{"formula": "VPd9In2", "sg": "P4/mmm", "xc": "r2SCAN", "remark": "metallic, and in good metals electrons carry most of the heat", "bulk-to-shear modulus ratio": 2.91, "longitudinal wave speed c_L [km/s]": 4.66, "transverse sound velocity [km/s]": 2.26, "Debye sound velocity v_D [km/s]": 2.54, "Debye temperature (Θ_D) [K]": 304, "κ_min [W/m·K]": 0.82}
{"formula": "PdSO3", "sg": "P21/m", "xc": "r2SCAN+rVV10", "bulk-to-shear modulus ratio": 2.04, "longitudinal wave speed c_L [km/s]": 4.26, "transverse sound velocity [km/s]": 2.32, "Debye sound velocity v_D [km/s]": 2.59, "Debye temperature (Θ_D) [K]": 320, "κ_min [W/m·K]": 0.86}
{"formula": "CaFe2O4", "sg": "Cmcm", "xc": "r2SCAN+U", "bulk-to-shear modulus ratio": 1.97, "longitudinal wave speed c_L [km/s]": 7.92, "transverse sound velocity [km/s]": 4.36, "Debye sound velocity v_D [km/s]": 4.86, "Debye temperature (Θ_D) [K]": 656, "κ_min [W/m·K]": 1.9}
{"formula": "PdTi5S10", "sg": "P-1", "xc": "r2SCAN", "remark": "metallic, and in good metals electrons carry most of the heat", "bulk-to-shear modulus ratio": 1.74, "longitudinal wave speed c_L [km/s]": 5.22, "transverse sound velocity [km/s]": 2.98, "Debye sound velocity v_D [km/s]": 3.31, "Debye temperature (Θ_D) [K]": 371, "κ_min [W/m·K]": 0.88}
{"formula": "ordered MnSb0.75As0.25", "sg": "P-6m2", "xc": "r2SCAN", "remark": "metallic, and in good metals electrons carry most of the heat", "bulk-to-shear modulus ratio": 1.67, "longitudinal wave speed c_L [km/s]": 3.84, "transverse sound velocity [km/s]": 2.22, "Debye sound velocity v_D [km/s]": 2.46, "Debye temperature (Θ_D) [K]": 267, "κ_min [W/m·K]": 0.61}
{"formula": "MnNi9Si2", "sg": "P4/mmm", "xc": "r2SCAN", "remark": "metallic, and in good metals electrons carry most of the heat", "bulk-to-shear modulus ratio": 2.08, "longitudinal wave speed c_L [km/s]": 6.56, "transverse sound velocity [km/s]": 3.55, "Debye sound velocity v_D [km/s]": 3.96, "Debye temperature (Θ_D) [K]": 536, "κ_min [W/m·K]": 1.6}
{"formula": "Ca2Mg17", "sg": "R-3m", "xc": "r2SCAN", "remark": "metallic, and in good metals electrons carry most of the heat", "bulk-to-shear modulus ratio": 1.45, "longitudinal wave speed c_L [km/s]": 6.26, "transverse sound velocity [km/s]": 3.76, "Debye sound velocity v_D [km/s]": 4.16, "Debye temperature (Θ_D) [K]": 423, "κ_min [W/m·K]": 0.90}
{"formula": "EuAt2", "sg": "P-3m1", "xc": "r2SCAN+rVV10", "bulk-to-shear modulus ratio": 1.82, "longitudinal wave speed c_L [km/s]": 1.80, "transverse sound velocity [km/s]": 1.02, "Debye sound velocity v_D [km/s]": 1.13, "Debye temperature (Θ_D) [K]": 94, "κ_min [W/m·K]": 0.17}